Computed values

According to HSE06, monoclinic Mg$_2$Te$_3$O$_8$ in C2/c, #15 has a volume of the unit cell (52 atoms) of 767.0 Å³.

At the LDA level, Hg4Zn2S3Se3 in P3m1 shows a conventional cell volume of 291.0 Å³ and a number of atoms in the cell of 12.

At the PBEsol level, orthorhombic HfVO$_4$ in Cmmm, #65 shows a cell volume V (12 atoms) of 132.5 Å³ and a volume per atom of 11.04 Å³.

At the PBE level, orthorhombic CsSn in Cmcm, #63 shows a unit cell volume (Z = 4) of 406.3 Å³.

According to r²SCAN, monoclinic NaRbBi$_2$O$_4$ in C2, #5 has a conventional cell volume of 323.6 Å³, a number of formula units Z of 2 and a volume per atom of 20.22 Å³.

According to PBE, diamond cubic Si has a volume of the conventional unit cell of 164.2 Å³ and a number of atoms in the cell of 8.

At the HSE06+D3(BJ) level, Y2GeCl2 in C2/m shows a volume of the conventional unit cell (10 atoms) of 253.0 Å³.

According to r²SCAN, orthorhombic TiPtZn$_2$ in Cmcm, #63 has a volume of the unit cell of 236.8 Å³, a number of atoms in the cell of 16 and a volume per atom of 14.80 Å³.

At the PBEsol level, Mg2In3GaO8 in R-3m shows a unit cell volume (hexagonal axes) of 513.8 Å³ and a number of formula units Z of 3.

At the r2SCAN+rVV10 level, monoclinic Rb$_2$GeCl$_4$F$_2$ in C2/m, #12 shows a unit cell volume (Z = 2) of 434.7 Å³.

According to r2SCAN+U, trigonal Sr$_2$Ca$_3$V$_3$O$_{13}$ in P$\bar{3}$, #147 has a volume of the conventional unit cell of 590.9 Å³ and a number of formula units Z of 2.

At the PET-MAD-S 1.6 (machine-learned potential) level, TlTaSe3 in Pnma shows a unit cell volume of 524.6 Å³ and a number of atoms in the cell of 20.